Calculated properties

Li₄NiGeO₆ (space group C2); HSE06; calculated minimum vertical gap between the valence and conduction bands 3.56 eV; calculated Eg^SOC 3.18 eV
PtNi7 (space group P-6m2), +1.5% uniaxial strain along [11-20]; PBEsol; net magnetic moment μ 0.60 μB/atom
NiVAsO₆ (space group P3̄1c); r²SCAN+U; shear modulus 80.5 GPa; Young's modulus 208 GPa; Poisson's ratio (μ) 0.29; mass density 5.25 g cm⁻³; modulus of hydrostatic compression 157 GPa; universal anisotropy index A^U 0.43
B1 aluminium nitride (110), terminated by half a layer of AlN over AlN, from the bulk band edges; HSE06; surface electron affinity -0.47 eV [lab value: AlN (P63mc): surface electron affinity 1.9 eV]
C₁₄H₁₂F₃NO₄ (space group P1̄); r²SCAN+rVV10; E_f -0.44 eV per atom
TiVS₂ (space group Pmma); r²SCAN + SOC; μ_orb of V (spins ∥ b) -0.022 μ_B
delta-germanium(IV) sulfide (space group I4₁/acd), Hᵢ center; r²SCAN+rVV10 with HSE06 band edges; zero-phonon transition energy for hole capture by the q = -1 defect 2.17 eV; dFC (hole capture, initial charge state -1) 0.84 eV; luminescence band maximum for radiative capture of a hole by the defect with charge -1 1.33 eV; free-to-bound emission linewidth at 300 K (hole capture in charge state -1) 0.52 eV
SrCa₂Y₆O₁₂ (space group P6̄); Boltzmann equation in r²SCAN; relative coherence contribution to the lattice thermal conductivity at 300 K (BTE, r2SCAN) 36.65 %; κL,max/κL,min at 300 K (r2SCAN, BTE) 2.23; smallest principal value of the lattice thermal conductivity tensor at 300 K from the Boltzmann transport equation with r²SCAN 1.28 W/m·K; mean ratio of phonon line width to phonon frequency at 300 K (DFT-BTE, r2SCAN) 6.17 %; orientationally averaged κ_lat at 300 K from r2SCAN 1.81 W/m·K
MnNiIr₂ (space group P4/mmm); r²SCAN + SOC; mL(Mn) with spins along the c direction 0.055 μ_B; mL(Ni) with spins along the c direction 0.010 μ_B; μ_orb of Mn (spins ∥ a) 0.089 μ_B; μ_orb of Ni (spins ∥ a) 0.024 μ_B
NaNd3GeS7 (space group P63), (11-20) surface, ending in Nd over S, from the bulk band edges; HSE06 (remark: 4f levels left out); surface electron affinity 2.18 eV
Rb₂EuBr₅ (space group Pnma); r²SCAN+rVV10; net magnetic moment μ 0.75 μB/atom
glassy indium tin silicon oxide (In₀.₃₅Sn₀.₃₅Si₀.₃O₁.₈₂₅); r2SCAN (remark: a learned potential made the glass); static relative permittivity εr 12.2
MnCu₄Ga (space group Cmmm); r2SCAN; interband imaginary permittivity ε″ at 3 eV 13; interband imaginary permittivity ε″ at 5 eV 8.3
Co₂Sb₃Te (space group Pm); r2SCAN; average QTAIM atomic volume of Co 13.2 Å3; average QTAIM atomic volume of Sb 23.8 Å3; average QTAIM atomic volume of Te 25.6 Å3
LiAgMn2Cl6 (space group R3); r²SCAN+U; 300 K effective density of valence-band states NV 2.6e+20 per cm³; energy offset ΔE to the next same-spin valence band 0.00 eV; absolute VBM↑–VBM↓ separation 0.06 eV
ordered CaZr₀.₅Ti₀.₅SiO₅ (space group P1̄), Mn_Zr center; r²SCAN with HSE06 band edges (remark: further charges may be stable); zero-phonon transition energy for hole capture by the q = -1 defect 2.88 eV; dFC (hole capture, initial charge state -1) 1.14 eV; mean phonon energy ħω for hole capture at q = -1 76 meV; lower bound on the electron–phonon coupling strength (Huang–Rhys S) for hole capture at defect charge -1 15.1; classical barrier for nonradiative hole capture in charge state -1 0.66 eV; luminescence band maximum for radiative capture of a hole by the defect with charge -1 1.74 eV
ordered In₀.₂₅Al₀.₇₅Sb (space group P4̄3m), Alᵢ center; r²SCAN+rVV10 with HSE06 band edges (remark: further charges may be stable); no. of unpaired e⁻ (charge +3) 0.00; no. of unpaired e⁻ (charge +2) 1; no. of unpaired e⁻ (charge +1) 0.00
Fe2Ni4Al27 (space group P1); r2SCAN; Bader partial charge averaged over Fe sites -5.35 e; Bader partial charge averaged over Ni sites -4.34 e; Bader partial charge averaged over Al sites 1.04 e
K₃(SeO₄)F (space group I4/mcm), hole-type charge carriers; r²SCAN + SOC; Seebeck coefficient at 600 K and a carrier concentration of 1e+18 cm⁻³ 822 uV/K; Seebeck coefficient at 600 K and a carrier concentration of 1e+19 cm⁻³ 623 uV/K; Seebeck coefficient at 600 K and a carrier concentration of 1e+20 cm⁻³ 425 uV/K; Seebeck coefficient at 600 K and a carrier concentration of 1e+21 cm⁻³ 226 uV/K
CsAuF₆ (cesium hexafluoroaurate(V)) (space group R3̄m); r2SCAN; calculated minimum direct band gap 2.913 eV
CoGeTeO₆ (space group P3̄1c); r²SCAN+U; shortest Ge–O bond length 1.90 angstrom; shortest Te–O bond length 1.93 angstrom; shortest Co–O bond length 2.16 angstrom
Cu3Co9O16 (space group R3m); HSE06; calculated band gap in one spin channel 1.72 eV
K₂Pa₂PuSe₆ (space group C2/m); r²SCAN+rVV10; average QTAIM atomic volume of K 22.2 Å3; average QTAIM atomic volume of Pa 21.9 Å3; average QTAIM atomic volume of Pu 22.7 Å3; average QTAIM atomic volume of Se 39.5 Å3
Ca2PtAl4Ge2 (space group I4/mmm); r2SCAN; interband imaginary permittivity ε″ at 0.5 eV 24; interband imaginary permittivity ε″ at 0.75 eV 16; interband imaginary permittivity ε″ at 1 eV 12; interband imaginary permittivity ε″ at 1.25 eV 7.7; interband imaginary permittivity ε″ at 1.5 eV 7.2; interband imaginary permittivity ε″ at 2 eV 15
H6SiC3ONF5 (space group Pnma); r2SCAN; incompressibility 6 GPa
CaCoGe2O6 (space group C2/c); r²SCAN+U; CBM effective mass 0.40 m₀
Pd3Cu2Au3 (space group Pmmm); r2SCAN; electric field gradient Vzz at Cu -0.35 ×10²¹ V/m²; electric field gradient asymmetry η at the copper nucleus 0.10; Cu quadrupolar coupling magnitude 1.85 MHz; highest-frequency Cu NQR line 0.925 MHz
Ba2AgSn6 (space group P-3m1); r2SCAN; incompressibility 39 GPa
CmPt2 (space group Fd-3m); PBEsol; lowest optical-branch frequency at the BZ center (negative for an imaginary mode) 46.30 cm⁻¹
ordered Zr₀.₅Ti₁.₅Mn₃Si (space group P3m1); r2SCAN; mass density 6.09 g cm⁻³; cohesive energy per atom 4.41 eV per atom; Fermi-level density of states 0.59 per eV per atom
In₆S₇ (hexaindium heptasulfide) (space group P2₁/m), (103) surface; r²SCAN+rVV10; surface energy σ 0.53 J/m2
Y₅ScS₆ (space group C2/m); r2SCAN; interband imaginary permittivity ε″ at 3 eV 1.1; interband imaginary permittivity ε″ at 5 eV 3.3